With MEAM (force field), we obtain for Pt2Mo-type VNi2 (remark: doubtful: it relaxed to a cell whose proportions differ from the given one's by over 8%) a unit-cell volume of 72.85 Å³ and a number of formula units Z of 2.
Calculations on La4C3 (I-43d, No. 220) with r2SCAN+rVV10 yield a unit-cell volume of 600.0 Å³ and a number of formula units Z of 4.
Calculations on Zn15BeTa8N24 (P1, No. 1) with r2SCANh yield a unit-cell volume (Z = 1) of 594.2 Å³.
Calculations on Ag2CdBr4 (Imma, No. 74) with DFT-r2SCAN yield a unit-cell volume of 802.5 Å³, a number of formula units Z of 4 and a volume per atom of 28.66 Å³.
Calculations on HfVN2 (P4/mmm) with SevenNet-l3i5 (machine-learned potential) yield a unit-cell volume (Z = 1) of 42.17 Å³ and a volume per atom of 10.54 Å³.
With PET-OMat-S (machine-learned potential), we obtain for Ti2CN (R-3m, No. 166) a unit-cell volume (hexagonal axes, 12 atoms) of 118.9 Å³ and a volume per atom of 9.904 Å³.
With DFT (LDA), we obtain for Mo2CrPdN (P4/mmm, No. 123) a unit-cell volume (5 atoms) of 61.30 Å³.
Calculations on Ba2TiRuO6 (Pmm2, No. 25) with DFT (LDA) yield a unit-cell volume of 122.5 Å³ and a number of formula units Z of 1.
Calculations on Cd2BiSbO6 (R-3, No. 148) with SCAN+rVV10 yield a unit-cell volume (hexagonal axes, Z = 3) of 409.0 Å³.
With DFT-PBEsol, we obtain for Al4BNP4 (R3m) a unit-cell volume (hexagonal axes, 30 atoms) of 493.4 Å³ and a volume per atom of 16.45 Å³.
Calculations on orthorhombic lanthanum orthotantalate with DFT-PBE yield a unit-cell volume of 337.1 Å³ and a number of formula units Z of 4.
Calculations on rock-salt mercuric sulfide with PET-OMAD-S (machine-learned potential) yield a unit-cell volume of 161.6 Å³ and a number of formula units Z of 4.